Computed values

| formula | space group | case | theory | remark | result |
|---|---|---|---|---|---|
| Au3Ag2 | C2/m | -2.4% biaxial strain in the (001) plane | r2SCAN | - | atomic volume 17 Å^3/atom |
| Ba2Te2O5 | Pm | - | r2SCAN | - | 46 component of the elastic stiffness tensor in Voigt notation 6.1 GPa |
| Ga3Zn4RhLa2 | P-4m2 | - | r2SCAN | - | ΔH_f -0.5 eV/atom |
| MoW3Te2Se2S4 | P3m1 | - | r²SCAN+rVV10 | metallic, and in good metals electrons carry most of the heat | bulk modulus divided by modulus of rigidity 1.46; longitudinal sound velocity 3.58 km/s; shear wave velocity 2.15 km/s; average speed of sound 2.37 km/s; θ_Debye 259 K; κ_L,min 0.59 W m-1 K-1 |
| BiSrO3 | C2/c | - | r²SCAN+SOC | - | spin-orbit-induced spin splitting in the valence band 0.00 meV; linear-in-k valence-band spin-splitting parameter 0.00 eV Å; spin splitting of the conduction band 0.00 meV; CB spin-splitting coefficient α 0.00 eV Å |
| C4H9Sb7 | P21/m | - | r²SCAN+D3(BJ) | doubtful: the cells may differ in a second way, such as a distortion that only some of them made, so their differences needn't come from the stated change | atomic volume 18 Å^3/atom |
| W2CoPt8 | C2/m | - | r2SCAN | - | total DOS at the Fermi energy calculated with SOC 0.73 per eV per atom; cohesive energy with SOC 5.72 eV/atom |
| SrVO3 | P21/m | - | HSE06 | - | calculated bandgap 2.6 eV |